DFT results

At the r²SCAN+DMFT at 600 K with no U on the anions, paramagnetic, from the conductivity under 0.5 eV level, monoclinic InIrO₄ (space group P2₁/c) shows a DMFT plasma frequency from the optical conductivity below 0.5 eV of 2.82 eV.
According to r²SCAN+DMFT at 600 K with no U on the anions, paramagnetic, from the conductivity under 0.5 eV, Ti₂AlN MAX phase has a DMFT plasma frequency from the optical conductivity below 0.5 eV of 4.09 eV.